Simulation summary

* monoclinic AuSbO3 [C2/m, No. 12]: DFT (r2SCAN) main component Vzz of the EFG tensor at Sb 8.34 ×10²¹ V/m², EFG asymmetry parameter η at the Sb site 0.79, Sb quadrupolar coupling magnitude 110 MHz, highest pure quadrupole resonance frequency of antimony 30.0 MHz
* tetragonal Pd2Hg5 [P4/mbm, No. 127]: DFT (r2SCAN) main component Vzz of the EFG tensor at Pd -2.12 ×10²¹ V/m², EFG asymmetry parameter η at the Pd site 0.68, Pd quadrupolar coupling magnitude 33.9 MHz, highest pure quadrupole resonance frequency of palladium 9.45 MHz
* Ba2GdO3Br [P4/nmm]: DFT (r2SCAN) main component Vzz of the EFG tensor at Gd 24.0 ×10²¹ V/m², EFG asymmetry parameter η at the Gd site 0.00, Gd quadrupolar coupling magnitude 737 MHz, highest pure quadrupole resonance frequency of gadolinium 368 MHz, main component Vzz of the EFG tensor at Br 2.30 ×10²¹ V/m², EFG asymmetry parameter η at the Br site 0.00
* W2MoTe2Se4 [P3m1]: r²SCAN+rVV10 main component Vzz of the EFG tensor at Mo -3.36 ×10²¹ V/m², EFG asymmetry parameter η at the Mo site 0.00, Mo quadrupolar coupling magnitude 1.79 MHz, highest pure quadrupole resonance frequency of molybdenum 0.537 MHz